Simulation summary

[r2SCAN+rVV10] Rb3MnSc2Se6 (space group C2/m): average Bader charge of Rb = 0.77 e, average Bader charge of Mn = 1.24 e, average Bader charge of Sc = 1.82 e, average Bader charge of Se = -1.20 e
[r2SCAN+rVV10] Cs4Tc6Se13 (space group C2/c): average Bader charge of Cs = 0.80 e, average Bader charge of Tc = 0.70 e, average Bader charge of Se = -0.57 e
[r²SCAN] AgAuSb (space group F-43m): average Bader charge of Ag = 0.18 e, average Bader charge of Au = -0.57 e, average Bader charge of Sb = 0.40 e
[r2SCAN+U] LiWP2O7 (space group P21): average Bader charge of Li = 0.92 e, average Bader charge of W = 2.17 e, average Bader charge of P = 3.89 e, average Bader charge of O = -1.55 e
[r²SCAN] CaLa3Rh2 (space group C2/m): average Bader charge of Ca = 1.19 e, average Bader charge of La = 0.96 e, average Bader charge of Rh = -2.03 e
[r²SCAN] Sr2Zn3As2O2 (space group I4/mmm): average Bader charge of Sr = 1.53 e, average Bader charge of Zn = 0.74 e, average Bader charge of As = -1.23 e, average Bader charge of O = -1.41 e
[r²SCAN] Rb2PbO3 (space group Pnma): average Bader charge of Rb = 0.85 e, average Bader charge of Pb = 1.91 e, average Bader charge of O = -1.20 e
[r²SCAN] In8Ga3Bi2 (space group C2/m): average Bader charge of In = 0.12 e, average Bader charge of Ga = -0.11 e, average Bader charge of Bi = -0.30 e
[r²SCAN] Pd2AgGe4 (space group R-3m): average Bader charge of Pd = -0.56 e, average Bader charge of Ag = -0.05 e, average Bader charge of Ge = 0.29 e
[r²SCAN] Rb2InGaF6 (space group R-3): average Bader charge of Rb = 0.90 e, average Bader charge of In = 0.97 e, average Bader charge of Ga = 2.17 e, average Bader charge of F = -0.82 e
[r²SCAN] Ba2Sr9Ca (space group P4/mmm): average Bader charge of Ba = 0.47 e, average Bader charge of Sr = 0.04 e, average Bader charge of Ca = -1.29 e
[r²SCAN] BaPt4As6 (space group C2/c): average Bader charge of Ba = 1.38 e, average Bader charge of Pt = -0.47 e, average Bader charge of As = 0.09 e
[r²SCAN] HfTa2Sb (space group Cmcm): average Bader charge of Hf = 1.20 e, average Bader charge of Ta = 0.17 e, average Bader charge of Sb = -1.54 e
[r2SCAN+rVV10] Rb2MnCrS4 (space group Fddd): average Bader charge of Rb = 0.83 e, average Bader charge of Mn = 1.15 e, average Bader charge of Cr = 1.32 e, average Bader charge of S = -1.03 e
[r²SCAN] K2ZrTe3O12 (space group R-3m): average Bader charge of K = 0.93 e, average Bader charge of Zr = 2.74 e, average Bader charge of Te = 3.52 e, average Bader charge of O = -1.26 e
[r²SCAN] Cr3Ga4 (space group C2/m): average Bader charge of Cr = 0.41 e, average Bader charge of Ga = -0.31 e